crystal	space group	system	method	remark	result
K₂OsO₄	C2/m, No. 12	-	r2SCAN	-	calculated minimum direct band gap 1.24 eV; calculated band gap with SOC 1.09 eV
Ru₂RhNiAl₄	Pmm2, No. 25	-3% uniaxial deformation along [100]	optB86b-vdW	-	total energy per atom referenced to zero strain 10.19 meV atom⁻¹; uniaxial stress (+ tensile, − compressive) -8.430 GPa
Co2HfSi	Fm-3m	-	r2SCAN	-	average volume per atom 13.0 Å3/atom
CaAg₄In	F4̄3m, No. 216	-	r2SCAN	-	DOS at EF 0.40 per eV per atom
Ga₃Al₄SbAs₆	R3, No. 146	interstitial H	the study of a defect (r2SCAN, against HSE06's band edges)	-	defect formation energy for a midgap Fermi level, minimized over the allowed atomic chemical potentials 1.70 eV
LiSbF4	P213	electrons	r2SCAN+SOC	-	maximum PF/τ at room temperature 16 ×10¹⁰ W/(m K² s); maximum PF/τ at 600 K 18 ×10¹⁰ W/(m K² s); maximum PF/τ at 900 K 16 ×10¹⁰ W/(m K² s)
CuCoV₄O₁₂	P1, No. 1	-	r2SCAN+U	-	vibrational free energy at 50 K 73 meV atom⁻¹; vibrational free energy at 100 K 71 meV atom⁻¹; vibrational free energy at 200 K 61 meV atom⁻¹; vibrational free energy at 298 K 44 meV atom⁻¹; vibrational free energy at 600 K -44 meV atom⁻¹; vibrational free energy at 1000 K -214 meV atom⁻¹
Cd4SeS3	Pmn21	electrons	HSE06+SOC	-	maximum PF/τ at room temperature 1.6 ×10¹⁰ W/(m K² s); maximum PF/τ at 600 K 4.4 ×10¹⁰ W/(m K² s); maximum PF/τ at 900 K 7.9 ×10¹⁰ W/(m K² s)
Al₂Sn(BO₃)₂F₂	I4₁/amd, No. 141	S substituting for F	r2SCAN with HSE06 band edges	-	charge-state transition level (2+/1+) under the CBM 5.04 eV; charge-state transition level (1+/0) referenced to the VBM 1.11 eV; donor ionization energy (1+/0) 4.22 eV; acceptor ionization energy (0/1−) 2.34 eV; charge-state transition level (0/1−) under the CBM 2.99 eV
TiVZn₂	P4/mmm, No. 123	-	r2SCAN	-	Ti-site Vzz 1.81 ×10²¹ V/m²; EFG asymmetry parameter η at the Ti site 0.31; modulus of the titanium nuclear quadrupole coupling e²Qq/h 10.8 MHz; maximum titanium nuclear quadrupole resonance (NQR) frequency 2.29 MHz; V-site Vzz -0.27 ×10²¹ V/m²; EFG asymmetry parameter η at the V site 0.72
FeGeO	Amm2, No. 38	-	r2SCAN	-	Bader volume averaged over Fe sites 9.8 Å3; Bader volume averaged over Ge sites 17.9 Å3; Bader volume averaged over O sites 11.7 Å3
Rb2CePmSe4	P2/m	-	r2SCAN+rVV10	-	E_f -2.02 eV atom⁻¹
(112̄0) InAl₃P₃Sb surface	R3m, No. 160	4.1-Å-thick slab	optPBE-vdW	-	surface ionisation energy 5.77 eV
(001) NbNi₄P₂ surface	P4₂/mnm, No. 136	3.5-Å-thick slab	SOGGA	-	calculated E_gap 0.00 eV
AlZn/a-Al₂O₃	-	-	r2SCAN	a learned potential made the glass; this method failed a lab check: effective work function on HfO₂	EWF 3.79 eV
ZnScZr₂	P4mm, No. 99	-	PBEsol	-	E_f -0.16 eV atom⁻¹